FeZn$_5$ (No. 65), fixed FeNi$_5$ cell; PBEsol+DMFT; linear specific heat coefficient γ: 24.630 mJ/(mol K²)
BaCa$_2$P$_2$ (No. 164); DFT-PBEsol; wavenumber of the lowest-lying optical phonon at the Brillouin zone centre (negative if imaginary): 84.89 cm^-1; average linear thermal expansion coefficient at 300 K: 12.02 10⁻⁶/K; Grüneisen constant γ at 300 K: 1.159; isobaric heat capacity at 300 K: 118.90 J/(mol K); S at 298.15 K: 171.40 J/(mol K)
TiTaGe$_2$As$_2$ (No. 99); DFT (r2SCAN); energy above the ground-state hull: 62 meV atom⁻¹; cohesive energy: 4.86 eV/atom; density of states at the Fermi energy: 0.22 per eV per atom; unenhanced Sommerfeld coefficient γ: 3.18 mJ/(mol K²); ρ$_{calc}$: 8.67 g/cm^3; SOC-corrected formation energy: -0.502 eV/atom
Ti$_2$CuN (No. 194); r2SCAN, harmonic; ω$_{upper}$/ω$_{lower}$ of the lowest phonon gap (r2SCAN, 1 if none): 1.39; r2SCAN zero-point vibrational energy: 55.9 meV atom⁻¹; r2SCAN vibrational entropy at 298 K: 94.0 J/(mol K)